| formula | space group | theory | result |
|---|---|---|---|
| In₂Al₃AsSb₄ | R3m | DFT (r2SCAN) | unit cell volume (hexagonal axes) 909.0 Å³; number of atoms in the cell 30 |
| Si₄B₂₈O₂₉S₁₄ | P1 | r2SCAN+rVV10 | unit cell volume 930.8 Å³; number of formula units Z 1 |
| Ta₂PdSb₃ (tantalum palladium antimonide) | P4̄m2 | hybrid DFT (HSE06) | volume of the conventional unit cell 120.6 Å³; number of formula units Z 1 |
| MgCd₂PbO₄ (magnesium cadmium lead oxide) | Amm2 | DFT-PBE | unit cell volume 278.1 Å³; number of atoms in the cell 16 |
| Ru-Al compound RuAl₂ | I4/mmm | DFT (r2SCAN) | unit cell volume (Z = 2) 82.22 Å³; volume per atom 13.70 Å³ |
| CaCd₂P₂ (calcium cadmium phosphide) | P3̄m1 | DFT (r2SCAN) | volume of the conventional unit cell 112.2 Å³; number of formula units Z 1; volume per atom 22.43 Å³ |
| ScRhSi (scandium rhodium silicide) | Pnma | MACE-MPA-0 (machine-learned potential) | unit cell volume 194.3 Å³; number of atoms in the cell 12 |
| chromium vanadate | Pmn2₁ | r2SCAN+U | cell volume V (Z = 4) 238.6 Å³ |
| MgZnSe₂ (magnesium zinc selenide) | P4̄m2 | MS0 | unit cell volume 98.79 Å³; number of atoms in the cell 4 |
| Al₈PAs₇ | Cm | DFT-PBE | cell volume V 742.0 Å³; number of atoms in the cell 32 |
| PbMgSnSe3 | Imm2 | MACE-MPA-0 (machine-learned potential) | cell volume V 318.7 Å³; number of formula units Z 2 |
| ZrSb (zirconium antimonide) | Fm3̄m | DFT-PBEsol | unit cell volume 193.1 Å³; number of atoms in the cell 8 |
| Ti-Mo compound Ti₄Mo₃ | R3̄m | SCAN+rVV10 | volume of the unit cell (hexagonal axes, Z = 3) 333.6 Å³ |
| LaAgOSe | P4/nmm | vdW-DF-C09 | cell volume 155.4 Å³; number of formula units Z 2 |
| tetragonal strontium zirconate | - | rigid-ion Morse (force field) | cell volume (20 atoms) 282.4 Å³ |
| K₄(SO₄)Te | Pmc2₁ | hybrid DFT (HSE06) | volume of the conventional unit cell (20 atoms) 466.6 Å³ |
| Hg₃STe₂ | Cm | PET-MAD-S 1.6 (machine-learned potential) | unit cell volume (Z = 2) 385.4 Å³ |
| Ba₂Sr₄Ni₂SO₇ | P1̄ | DFT-PBEsol | conventional cell volume 281.6 Å³; number of formula units Z 1; volume per atom 17.60 Å³ |
| CePu2H8 | Immm | DFT (r2SCAN) | cell volume V 234.3 Å³; number of atoms in the cell 22 |
| V-Ru compound VRu | P4/nmm | PET-OMAD-S (machine-learned potential) | conventional cell volume 52.51 Å³; number of formula units Z 2 |
| TiGeO4 | F-43m | DFT-PBEsol | unit-cell volume (Z = 4) 543.0 Å³ |
| Ca-Ag compound CaAg₂ | C2/m | SevenNet-l3i5 (machine-learned potential) | unit cell volume 286.5 Å³; number of formula units Z 4; volume per atom 23.88 Å³ |
| Y-Pd-Mg compound YPd₂Mg₃ | P6/mmm | r2SCAN-L | unit cell volume 119.5 Å³; number of formula units Z 1; volume per atom 19.91 Å³ |
| C₂H₂CuN₃ | P1̄ | r2SCAN+rVV10 | conventional cell volume 640.6 Å³; number of atoms in the cell 64 |